Simulation summary

r2SCAN+U gives V2SiO5 (space group Fddd) a cell volume (64 atoms) of 718.1 Å³.
GFN1-xTB (tight binding) gives rocksalt AlAs a cell volume of 132.2 Å³, a number of atoms in the cell of 8 and a volume per atom of 16.53 Å³.
rVV10 predicts that PtNiS4 (space group P2/m) has a cell volume of 106.1 Å³ and a number of atoms in the cell of 6.
r2SCAN+rVV10 gives Cs2AgLaCl6 (space group Fm-3m) a cell volume of 1289 Å³, a number of formula units Z of 4 and a volume per atom of 32.22 Å³.
DFT-PBEsol predicts that Ba2PrSbO6 (space group Fm-3m) has a cell volume of 625.1 Å³ and a number of formula units Z of 4.
DFT (r2SCAN) predicts that CsCl-type PdAl has a cell volume of 28.43 Å³ and a number of formula units Z of 1.
CHGNet 0.3.0 (machine-learned potential) predicts that fluorite-type MgF2 (space group Fm-3m) has a cell volume (12 atoms) of 125.1 Å³.
r2SCAN+U gives Li3Ni2RuO6 (space group C2/m) a cell volume (24 atoms) of 216.7 Å³.
HSE06+D3 predicts that BiSb2GaTe6 (space group Cm) has a cell volume of 654.7 Å³ and a number of atoms in the cell of 20.
Stillinger-Weber (force field) predicts that CdHgSeTe (space group R3m) has a cell volume (hexagonal axes) of 368.0 Å³ and a number of atoms in the cell of 12.
r2SCAN+D4 gives Ga2AlSb2P (space group Imm2) a cell volume of 306.1 Å³ and a number of atoms in the cell of 12.
hybrid DFT (HSE06) gives CdSnGeO4 (space group Pmc21) a cell volume (Z = 2) of 183.5 Å³.
DFT (r2SCAN) gives MgCo2Zn3Si2 (space group P3m1) a cell volume of 107.7 Å³, a number of formula units Z of 1 and a volume per atom of 13.46 Å³.
DFT-PBEsol gives Os3As2 (space group P-3m1) a cell volume (5 atoms) of 76.36 Å³ and a volume per atom of 15.27 Å³.
PBE+U gives Ba5V2BiO10 (space group Cm) a cell volume of 609.8 Å³ and a number of atoms in the cell of 36.
r2SCAN+rVV10 gives Ta5WMo6 (space group Immm) a cell volume of 392.2 Å³ and a number of formula units Z of 2.
DFT (r2SCAN) predicts that TiW3C4 (space group R-3m) has a cell volume (hexagonal axes) of 246.7 Å³, a number of atoms in the cell of 24 and a volume per atom of 10.28 Å³.
rVV10 predicts that TeAsCl (space group P63mc) has a cell volume (6 atoms) of 165.7 Å³.
DFT (r2SCAN) gives Nb3Rh (space group Pm-3n) a cell volume (Z = 2) of 136.2 Å³.
LDA+U predicts that NdCuIn3 (space group I4mm) has a cell volume (10 atoms) of 218.3 Å³ and a volume per atom of 21.83 Å³.
DFT (r2SCAN) gives ScRhIr5SnB (space group Imm2) a cell volume (18 atoms) of 259.2 Å³.
hybrid DFT (HSE06) predicts that YPdSi (space group P63/mmc) has a cell volume (6 atoms) of 115.8 Å³.
SevenNet-0 (machine-learned potential) gives Hf3TiO8 (space group Amm2) a cell volume of 264.8 Å³, a number of formula units Z of 2 and a volume per atom of 11.03 Å³.
r2SCAN+D3(BJ) predicts that SiCl3 (space group R-3) has a cell volume (hexagonal axes, 24 atoms) of 678.7 Å³ and a volume per atom of 28.28 Å³.
PBE+D3(BJ) predicts that ZnAl2HfO6 (space group P-3m1) has a cell volume (Z = 1) of 112.6 Å³.
mBEEF gives MgCd2Sn2Se5 (space group R-3m) a cell volume (hexagonal axes) of 729.4 Å³ and a number of atoms in the cell of 30.
rVV10 gives Nb2Ru6B (space group Fm-3m) a cell volume of 511.8 Å³, a number of formula units Z of 4 and a volume per atom of 14.22 Å³.
DFT (r2SCAN) predicts that CsCl-type NiSi has a cell volume (Z = 1) of 22.01 Å³.
DFT (r2SCAN) predicts that Na2NiO2 (space group P-3m1) has a cell volume of 71.61 Å³ and a number of atoms in the cell of 5.
DFT (LDA) predicts that AlGa3S4F4 (space group P3m1) has a cell volume of 216.5 Å³ and a number of atoms in the cell of 12.
DFT (r2SCAN) predicts that ZrRhGa (space group P-62m) has a cell volume (Z = 3) of 152.0 Å³.
DFT-PBE gives LiVCl3 (space group P-3m1) a cell volume (Z = 2) of 317.5 Å³.